Computed values

Ir2CoFe in #123 by r²SCAN+rVV10 -> D_calc 16.05 g/cm³, formation energy with respect to competing phases 63 meV per atom, cohesive energy 6.32 eV per atom, total DOS at the Fermi energy 0.64 per eV per atom
MoHfGe in #62 by r2SCAN -> D_calc 11.25 g/cm³, formation energy with respect to competing phases -41 meV per atom, cohesive energy 5.88 eV per atom, total DOS at the Fermi energy 0.36 per eV per atom
Pd4Na2GeSb in #31 by r2SCAN -> ΔHf -0.43 eV per atom
Ti2AlN in P63/mmc, at 5 GPa by PBEsol -> phonon resistivity ρph perpendicular to c at room temperature 14.79 uOhm cm, c-axis electron-phonon resistivity at room temperature 20.65 uOhm cm, EPC constant λ 0.257, electronic mean free path at room temperature 9.453 nm; vs experiment: Ti2AlN (P63/mmc) at ambient pressure: resistivity 34.3 μΩ cm (300 K, residual resistivity ratio 2.8), resistivity 25 μΩ cm (300 K, residual resistivity ratio 8.6)